Crystal; Symmetry; Method; Remark; Alloy formation enthalpy from the R3m parent compounds LaInTe₂ and AlInTe₂ [meV atom⁻¹]
monoclinic LaAl₂In₃Te₆; Cm; HSE06; doubtful: it includes the strain energy of another functional's geometry; 48.54